First-principles data

Co2Al3RuCu2 (I4mm)
functional: PBEsol+DMFT
electronic specific-heat coefficient γ: 31.752 mJ/(mol K²)

Tb5Au2Bi (I4/mcm)
functional: r2SCAN meta-GGA
remark: 4f levels left out
distance to the convex hull: 12 meV per atom
density of states at the Fermi energy: 0.80 per eV per atom
bare linear specific-heat coefficient γ_b: 15.04 mJ/(mol K²)
mass density: 10.7 g/cm3
energy of formation including the spin-orbit interaction: -0.812 eV per atom

Ni2Ga2Si (P-3m1)
functional: r2SCAN meta-GGA
distance to the convex hull: 22 meV per atom
cohesive energy of the solid: 4.33 eV per atom
density of states at the Fermi energy: 0.24 per eV per atom
bare linear specific-heat coefficient γ_b: 2.80 mJ/(mol K²)
mass density: 7.27 g/cm3

RbNa2Si17 (Fd-3m)
functional: r2SCAN meta-GGA
distance to the convex hull: 0.0 meV per atom
cohesive energy of the solid: 4.16 eV per atom
density of states at the Fermi energy: 0.26 per eV per atom
bare linear specific-heat coefficient γ_b: 12.4 mJ/(mol K²)
mass density: 2.52 g/cm3

KTi5S8 (C2/m)
functional: r2SCAN meta-GGA
distance to the convex hull: 2 meV per atom
cohesive energy of the solid: 5.08 eV per atom
density of states at the Fermi energy: 0.35 per eV per atom
bare linear specific-heat coefficient γ_b: 11.5 mJ/(mol K²)
mass density: 3.36 g/cm3

Ga7Te10 (R32)
functional: r2SCAN+rVV10
phonon entropy S_ph(50 K): 131 J/(mol K)
phonon entropy S_ph(100 K): 308 J/(mol K)
phonon entropy S_ph(200 K): 554 J/(mol K)
phonon entropy S_ph(298 K): 714 J/(mol K)
phonon entropy S_ph(600 K): 1005 J/(mol K)
phonon entropy S_ph(1000 K): 1221 J/(mol K)

hcp hafnium metal
functional: PBEsol + spin-orbit coupling
superconducting energy gap: 0.043 meV
London penetration length: 58 nm
coherence length ξ: 1500 nm
electronic specific heat coefficient γ including electron-phonon enhancement: 2.5 mJ/(K² mol of formula units)
Fermi-level density of states g(E_F) summed over spin: 0.74 per eV per atom
ħω_p: 4.1 eV
experiment: Sommerfeld coefficient = 2.15 mJ/(mol K²)

ordered Mg0.2Cd0.8S (I-4m2)
functional: r2SCAN meta-GGA
lowest zone-center optical phonon frequency (negative if imaginary): 43.02 cm⁻¹
orientation-averaged linear thermal expansion coefficient α_L(300 K): 3.581 ppm/°C
Grüneisen γ(300 K): 0.428
constant-pressure heat capacity at room temperature: 45.86 J/(mol K)
absolute entropy at 298.15 K: 69.46 J/(mol K)

(UO2)2(C2O4)(OH)2·2H2O (P-1)
functional: r2SCAN+rVV10
heat capacity C_v at 50 K: 68 J/(mol K)
heat capacity C_v at 100 K: 150 J/(mol K)
heat capacity C_v at 200 K: 251 J/(mol K)
heat capacity C_v at 298 K: 317 J/(mol K)
heat capacity C_v at 600 K: 420 J/(mol K)
heat capacity C_v at 1000 K: 473 J/(mol K)

VCo3Pd2 (C2/m), on the lattice of VCo3Ni2
functional: PBEsol+DMFT
electronic specific-heat coefficient γ: 25.842 mJ/(mol K²)

NiCo4VS8 (R3m)
functional: r2SCAN meta-GGA
phonon entropy S_ph(50 K): 11 J/(mol K)
phonon entropy S_ph(100 K): 62 J/(mol K)
phonon entropy S_ph(200 K): 193 J/(mol K)
phonon entropy S_ph(298 K): 304 J/(mol K)
phonon entropy S_ph(600 K): 528 J/(mol K)
phonon entropy S_ph(1000 K): 701 J/(mol K)

La4Sn2I3 (P-3m1)
functional: r2SCAN+rVV10
distance to the convex hull: 15 meV per atom
cohesive energy of the solid: 4.45 eV per atom
density of states at the Fermi energy: 0.33 per eV per atom
bare linear specific-heat coefficient γ_b: 7.02 mJ/(mol K²)
mass density: 5.70 g/cm3
energy of formation including the spin-orbit interaction: -1.312 eV per atom

Rb2NbF6 (P-3m1)
functional: r2SCAN meta-GGA
heat capacity C_v at 50 K: 76.5 J/(mol K)
heat capacity C_v at 100 K: 130.5 J/(mol K)
heat capacity C_v at 200 K: 179.1 J/(mol K)
heat capacity C_v at 298 K: 199.8 J/(mol K)
heat capacity C_v at 600 K: 216.9 J/(mol K)
heat capacity C_v at 1000 K: 221.4 J/(mol K)

Ba2GaTaO6 (Fm-3m)
functional: DFT (PBEsol)
lowest zone-center optical phonon frequency (negative if imaginary): 126.1 cm⁻¹
mean clamped-ion dielectric constant: 4.889
orientation-averaged linear thermal expansion coefficient α_L(300 K): 8.806 ppm/°C
Grüneisen γ(300 K): 1.714
constant-pressure heat capacity at room temperature: 206.7 J/(mol K)
absolute entropy at 298.15 K: 227.3 J/(mol K)

CoPt8Cu2 (C2/m)
functional: r2SCAN meta-GGA
distance to the convex hull: 32 meV per atom
cohesive energy of the solid: 5.38 eV per atom
density of states at the Fermi energy: 0.81 per eV per atom
bare linear specific-heat coefficient γ_b: 20.9 mJ/(mol K²)
mass density: 18.32 g/cm3
energy of formation including the spin-orbit interaction: -0.100 eV per atom

LaY2Au6 (Immm)
functional: r2SCAN meta-GGA
distance to the convex hull: 84 meV per atom
cohesive energy of the solid: 4.46 eV per atom
density of states at the Fermi energy: 0.49 per eV per atom
bare linear specific-heat coefficient γ_b: 10.44 mJ/(mol K²)
mass density: 12 g/cm3
energy of formation including the spin-orbit interaction: -0.839 eV per atom

ScFe4Al8 (I4/mmm)
functional: r2SCAN meta-GGA
phonon entropy S_ph(50 K): 9 J/(mol K)
phonon entropy S_ph(100 K): 57 J/(mol K)
phonon entropy S_ph(200 K): 188 J/(mol K)
phonon entropy S_ph(298 K): 294 J/(mol K)
phonon entropy S_ph(600 K): 504 J/(mol K)
phonon entropy S_ph(1000 K): 667 J/(mol K)

HfPdNi (I4mm)
functional: PBEsol+DMFT
electronic specific-heat coefficient γ: 5.754 mJ/(mol K²)

beta-silver vanadium trioxide (AgVO3) (Cm)
functional: r2SCAN meta-GGA
heat capacity C_v at 50 K: 24.5 J/(mol K)
heat capacity C_v at 100 K: 49.0 J/(mol K)
heat capacity C_v at 200 K: 80.0 J/(mol K)
heat capacity C_v at 298 K: 96.5 J/(mol K)
heat capacity C_v at 600 K: 115.5 J/(mol K)
heat capacity C_v at 1000 K: 121.0 J/(mol K)

Ba2MgP2 (Ibam)
functional: r2SCAN+rVV10
heat capacity C_v at 50 K: 44.0 J/(mol K)
heat capacity C_v at 100 K: 80.5 J/(mol K)
heat capacity C_v at 200 K: 108.5 J/(mol K)
heat capacity C_v at 298 K: 117.0 J/(mol K)
heat capacity C_v at 600 K: 122.5 J/(mol K)
heat capacity C_v at 1000 K: 124.0 J/(mol K)

BeCdSeTe (I212121)
functional: DFT (PBEsol)
lowest zone-center optical phonon frequency (negative if imaginary): 50.65 cm⁻¹
orientation-averaged linear thermal expansion coefficient α_L(300 K): 6.851 ppm/°C
Grüneisen γ(300 K): 0.753
constant-pressure heat capacity at room temperature: 90.08 J/(mol K)
absolute entropy at 298.15 K: 139.76 J/(mol K)

Hf2SnP (P63/mmc)
functional: r2SCAN meta-GGA
distance to the convex hull: 55 meV per atom
cohesive energy of the solid: 5.73 eV per atom
density of states at the Fermi energy: 0.71 per eV per atom
bare linear specific-heat coefficient γ_b: 6.64 mJ/(mol K²)
mass density: 10.27 g/cm3
energy of formation including the spin-orbit interaction: -0.895 eV per atom

RuAg3Co2 (P3m1)
functional: PBEsol+DMFT
electronic specific-heat coefficient γ: 61.32 mJ/(mol K²)

tin(IV) sulfide (SnS2) (Fd-3m)
functional: r2SCAN meta-GGA
phonon entropy S_ph(50 K): 8.7 J/(mol K)
phonon entropy S_ph(100 K): 26.7 J/(mol K)
phonon entropy S_ph(200 K): 61.8 J/(mol K)
phonon entropy S_ph(298 K): 87.6 J/(mol K)
phonon entropy S_ph(600 K): 137.1 J/(mol K)
phonon entropy S_ph(1000 K): 174.9 J/(mol K)
experiment: SnS2 (hexagonal, P-3m1): standard entropy = 87.4 J/(mol K) (298.15 K)

Au-doped Cu3Sn (Au on 9/30 Cu sites)
functional: r2SCAN meta-GGA
volume change vs. the unreacted elements: -7.28 %
Δ_fH: -0.0178 eV/atom
energy relative to competing phases: 0.073 eV/atom

Zr6Pt7Al16 (Fm-3m)
functional: r2SCAN meta-GGA
phonon entropy S_ph(50 K): 67 J/(mol K)
phonon entropy S_ph(100 K): 241 J/(mol K)
phonon entropy S_ph(200 K): 568 J/(mol K)
phonon entropy S_ph(298 K): 815 J/(mol K)
phonon entropy S_ph(600 K): 1290 J/(mol K)
phonon entropy S_ph(1000 K): 1653 J/(mol K)

FeCo2 (P-1)
functional: r2SCAN meta-GGA
distance to the convex hull: 54 meV per atom
cohesive energy of the solid: 4.80 eV per atom
density of states at the Fermi energy: 0.68 per eV per atom
bare linear specific-heat coefficient γ_b: 4.83 mJ/(mol K²)
mass density: 8.55 g/cm3

Ti4BBi2 (I4/mcm)
functional: r2SCAN meta-GGA
distance to the convex hull: 15 meV per atom
cohesive energy of the solid: 4.64 eV per atom
density of states at the Fermi energy: 0.61 per eV per atom
bare linear specific-heat coefficient γ_b: 10.01 mJ/(mol K²)
mass density: 7.94 g/cm3
energy of formation including the spin-orbit interaction: -0.402 eV per atom

amorphous As–Sb–Te (37 at.% As, 22 at.% Sb and 41 at.% Te)
functional: r2SCAN+rVV10
remark: a learned potential made the glass
phonon contribution to the entropy at room temperature: 5.56 k_B per atom
zero-point energy per atom: 21.0 meV per atom

Mg7Ir2Au2 (P-1)
functional: r2SCAN meta-GGA
distance to the convex hull: 62 meV per atom
cohesive energy of the solid: 3.40 eV per atom
density of states at the Fermi energy: 0.38 per eV per atom
bare linear specific-heat coefficient γ_b: 9.7 mJ/(mol K²)
mass density: 7.87 g/cm3
energy of formation including the spin-orbit interaction: -0.396 eV per atom

NaVSe2 (R-3m)
functional: r2SCAN meta-GGA
distance to the convex hull: 0.0 meV per atom
cohesive energy of the solid: 3.85 eV per atom
density of states at the Fermi energy: 0.15 per eV per atom
bare linear specific-heat coefficient γ_b: 1.40 mJ/(mol K²)
mass density: 4.60 g/cm3
experiment: density = 4.63 g/cm³ (type II, NaCrS2 type, 300 K, X-ray density, X-ray diffraction)

Ni5SnS (P4/mmm)
functional: r2SCAN meta-GGA
distance to the convex hull: 38 meV per atom
cohesive energy of the solid: 4.40 eV per atom
density of states at the Fermi energy: 0.63 per eV per atom
bare linear specific-heat coefficient γ_b: 10.43 mJ/(mol K²)
mass density: 8.63 g/cm3
energy of formation including the spin-orbit interaction: -0.192 eV per atom